GGA-PBEsol gives TiMo3W2PtAl (Pm) a unit-cell volume of 121.7 Å³, a number of atoms in the cell of 8 and a volume per atom of 15.21 Å³.

r²SCAN predicts that Gd2HgS4 (Fd-3m) has a volume of the conventional unit cell of 1468 Å³ and a number of formula units Z of 8.

r2SCAN+rVV10 gives Al25Cu5TeS39 (P1) a volume of the unit cell of 1424 Å³ and a number of formula units Z of 1.

GGA-PBEsol predicts that Cd3S2Se (P31m) has a volume of the unit cell of 310.9 Å³ and a number of formula units Z of 2.

r2SCAN+U gives GaFeMgO4 (Imma) a conventional cell volume (Z = 4) of 297.1 Å³ and a volume per atom of 10.61 Å³.

HSE12s predicts that NbMoAs4 (P2/m) has a volume of the conventional unit cell (12 atoms) of 205.1 Å³ and a volume per atom of 17.10 Å³.

MACE-MPA-0 (machine-learned potential) gives CoHf2Ge2 (P4/mbm) a unit cell volume (Z = 2) of 166.2 Å³ and a volume per atom of 16.62 Å³.

Hartree-Fock+SOC gives Pb2BaO3 (Immm) a unit cell volume of 237.9 Å³ and a number of atoms in the cell of 12.